Computed values

When monoclinic Co2Cu2Ni3 (space group C2/m) is calculated with PBEsol, the Ni-site bond length averaged over the 12 nearest neighbours is 2.465 Å.